Computed values

compound  symmetry  theory  result
In₈Ag₁₆B₈OS₃₁  P1  HSE  unit cell volume 1288 Å³; number of formula units Z 1
K2NaPuF8  I4/mmm  r²SCAN  volume of the conventional unit cell 371.8 Å³; number of atoms in the cell 24
Hg₂PdZr  P4/mmm  GGA-PBEsol  unit cell volume 77.14 Å³; number of atoms in the cell 4
Co₂Si₂Ge  P3̄m1  SCAN  unit-cell volume (5 atoms) 60.56 Å³; volume per atom 12.11 Å³